Calculated properties

When In2Cu2SeS3 [C2] is calculated with r2SCAN, the phonon contribution to the Helmholtz free energy (T = 50 K) is 32 meV atom⁻¹, the phonon contribution to the Helmholtz free energy (T = 100 K) is 27 meV atom⁻¹, the phonon contribution to the Helmholtz free energy (T = 200 K) is 7 meV atom⁻¹, the phonon contribution to the Helmholtz free energy (T = 298 K) is -25 meV atom⁻¹, the phonon contribution to the Helmholtz free energy (T = 600 K) is -162 meV atom⁻¹ and the phonon contribution to the Helmholtz free energy (T = 1000 K) is -404 meV atom⁻¹.
When CrHfGe [Pnma] is calculated with r2SCAN, the EFG tensor eigenvalue V_zz for Hf is 2.41 ×10²¹ V/m², the (V_xx − V_yy)/V_zz at the Hf site is 0.86, the modulus of the hafnium nuclear quadrupole coupling e²Qq/h is 196 MHz, the Hf NQR frequency ν_NQR (highest line) is 38.7 MHz, the EFG tensor eigenvalue V_zz for Cr is -0.67 ×10²¹ V/m² and the (V_xx − V_yy)/V_zz at the Cr site is 0.16.
We ran PBEsol on K4CuP2S8 [P-1] and found that its V/N is 25.4 A^3/atom.
We ran r2SCAN on Rh7Dy4Ge6 [Im-3m] (remark: metallic, and in good metals electrons carry most of the heat) and found that its B/G is 1.74, its v_l is 5.01 km/s, its shear-wave speed c_s is 2.86 km/s, its average speed of sound is 3.18 km/s, its characteristic Debye temperature Θ is 368 K and its κ_min is 0.90 W m-1 K-1.